{"formula": "Sr2Pd2Ag", "sg": "C2/m", "xc": "AM05", "volume [Å³/atom]": 23.6}
{"formula": "CaAgP", "sg": "P-62m", "case": "Ca on Ag's site", "xc": "HSE06", "transition level above valence band (+1/0) [eV]": 0.15, "transition level below conduction band (+1/0) [eV]": 0.00}
{"formula": "Ga2 Mg1 N4 Si1", "sg": "I-42m, no. 121", "case": "bands: hse06, direction: fastest, kelvin: 300, field: 300, length: 50, height: 1.52", "xc": "ensemble Monte Carlo (on r²SCAN's valleys corrected by HSE06, with an input set by hand)", "remark": "with an input chosen by hand", "mean velocity of electrons over their first 50 nm at 300 kV/cm [10⁷ cm/s]": 2.52, "electron mobility along the field by Monte Carlo [cm²/(V s)]": 900}
{"formula": "MgCd3Sb8", "sg": "C222", "case": "(110) surface", "xc": "r²SCAN+rVV10", "surface energy [J/m2]": 0.56}
{"formula": "Ni1 Pt1", "sg": "R-3m, no. 166", "xc": "PBEsol", "resistivity at 300 K (a) [μΩ cm]": 3.8, "resistivity at 300 K (c) [μΩ cm]": 6.5}
{"formula": "Al3 Ir1", "sg": "P63/mmc, no. 194", "case": "mercury at the aluminum position (Hg_{Al}) (3-fold site), 16.7% Hg", "xc": "LDA", "density of states within about 0.4 eV of the Fermi level [states/eV per atom]": 0.224}
{"formula": "ScAu5", "sg": "Cmmm", "xc": "r²SCAN", "absorption of a small sphere in water (400 to 700 nm) [μm²/μm³]": 18, "absorption of a small sphere in water (700 to 1350 nm) [μm²/μm³]": 4.8}
{"formula": "BaPdPb3", "sg": "I4mm", "xc": "r²SCAN", "computed band gap [eV]": 0.00}
{"formula": "B2 Nb1 O6 Tl1", "sg": "Pna21, no. 33", "case": "(100) slab", "xc": "r²SCAN", "surface energy [J/m2]": 0.27}
{"formula": "ordered Mg0.5Zn1.5Ag", "sg": "Fmmm, no. 69", "xc": "r²SCAN", "colour CIELAB (L*)": 88, "colour CIELAB (a*)": 0.00, "colour CIELAB (b*)": -1, "colour CIELAB (C*)": 1}
{"formula": "β-barium dihydroxide", "case": "electrons in the conduction band", "xc": "r²SCAN + SOC", "Seebeck coefficient at 900 K (doping 1e+18 per cm³) [μV/K]": -532, "Seebeck coefficient at 900 K (doping 1e+19 per cm³) [μV/K]": -335, "Seebeck coefficient at 900 K (doping 1e+20 per cm³) [μV/K]": -154}
{"formula": "Mg2Nb2O7", "sg": "C2/m", "case": "(010) surface, ending in MgO2 over Nb2O3, from the bulk band edges", "xc": "HSE06", "surface electron affinity [eV]": 3.21}